Computed values

TaSi2C3 in P3m1
functional: DFT-LDA
volume of the unit cell (6 atoms): 68.02 Å³
volume per atom: 11.34 Å³

SrAuP in P63/mmc
functional: r2SCAN meta-GGA
volume of the unit cell: 139.0 Å³
number of formula units Z: 2

potassium iridium selenide (KIrSe2) in P-3m1, No. 164
functional: GAM
volume of the unit cell: 97.31 Å³
number of atoms in the cell: 4
volume per atom: 24.33 Å³

barium silver telluride (Ba3Ag2Te4) in C2/m, No. 12
functional: r2SCAN+rVV10
volume of the unit cell (Z = 2): 620.1 Å³

tetragonal BiOBr in P4/nmm, No. 129
functional: DFT-LDA
volume of the unit cell: 118.8 Å³
number of atoms in the cell: 6

yttrium scandium silicide (YScSi3) in Cmcm, No. 63
functional: r2SCAN meta-GGA
volume of the unit cell (Z = 4): 370.8 Å³

palladium bromide (PdBr2) in R-3m, No. 166
functional: rev-vdW-DF2
volume of the unit cell (hexagonal axes, Z = 3): 213.9 Å³

manganese zirconium selenide (MnZr2Se4) in C2/m, No. 12
functional: r2SCAN meta-GGA
volume of the unit cell (14 atoms): 312.2 Å³